DFT results

Within r2SCAN+rVV10, tetragonal Rb2HfBrCl5 in I4mm, #107 is found to have an electron density-of-states effective mass of 5.7 m_0, a N_C (300 K) of 3.4e+20 cm^-3, an energy of the next conduction band above the lowest one of 0.00 eV, an effective mass of a hole (m*_h) of 1.6 m_0, a m*_DOS,h of 3.7 m_0 and a hole effective density of states (Nv) at 300 K of 1.8e+20 cm^-3. Cs2PdBr2Cl2 in Cmmm was studied in r2SCAN+rVV10, where its electron density-of-states effective mass equals 2.3 m_0, its N_C (300 K) equals 8.8e+19 cm^-3, its energy of the next conduction band above the lowest one equals 3.45 eV, its effective mass of a hole (m*_h) equals 7.8 m_0, its m*_DOS,h equals 5.8 m_0 and its hole effective density of states (Nv) at 300 K equals 3.5e+20 cm^-3. Within r2SCAN+rVV10, monoclinic ZnN4H8Te in P2_1, #4 is found to have an electron density-of-states effective mass of 0.73 m_0, a N_C (300 K) of 1.6e+19 cm^-3, an energy of the next conduction band above the lowest one of 0.36 eV, an effective mass of a hole (m*_h) of 5.2 m_0, a m*_DOS,h of 6.9 m_0 and a hole effective density of states (Nv) at 300 K of 4.6e+20 cm^-3. Na2YNpSe4 in P2/m was studied in r2SCAN+rVV10, where its electron density-of-states effective mass equals 0.85 m_0, its N_C (300 K) equals 2e+19 cm^-3, its energy difference from the first conduction band to the next with the same spin equals 0.01 eV, its effective mass of a hole (m*_h) equals 0.76 m_0, its m*_DOS,h equals 3.6 m_0 and its hole effective density of states (Nv) at 300 K equals 1.7e+20 cm^-3. Within r2SCAN, monoclinic promethium(III) oxide is found to have an electron density-of-states effective mass of 1.3 m_0, a N_C (300 K) of 3.9e+19 cm^-3, an energy of the next conduction band above the lowest one of 0.68 eV, an effective mass of a hole (m*_h) of 5.0 m_0, a m*_DOS,h of 12 m_0 and a hole effective density of states (Nv) at 300 K of 9.9e+20 cm^-3. Within r2SCAN, monoclinic Bi5Ru2O12 in C2/m, #12 is found to have an electron density-of-states effective mass of 3.7 m_0, a N_C (300 K) of 1.8e+20 cm^-3, an energy difference from the first conduction band to the next with the same spin of 0.11 eV, an effective mass of a hole (m*_h) of 2.4 m_0, a m*_DOS,h of 4.9 m_0 and a hole effective density of states (Nv) at 300 K of 2.7e+20 cm^-3. ZnV2O4 in I41/a was studied in r2SCAN+U, where its electron density-of-states effective mass equals 12 m_0, its N_C (300 K) equals 1.1e+21 cm^-3, its energy difference from the first conduction band to the next with the same spin equals 0.00 eV, its effective mass of a hole (m*_h) equals 5.3 m_0, its m*_DOS,h equals 8.7 m_0 and its hole effective density of states (Nv) at 300 K equals 6.4e+20 cm^-3. Within r2SCAN, NaAl5Ti2O12 in Pbam is found to have an electron density-of-states effective mass of 9.6 m_0, a N_C (300 K) of 7.5e+20 cm^-3, an energy of the next conduction band above the lowest one of 0.00 eV, an effective mass of a hole (m*_h) of 8.6 m_0, a m*_DOS,h of 10 m_0 and a hole effective density of states (Nv) at 300 K of 8.5e+20 cm^-3.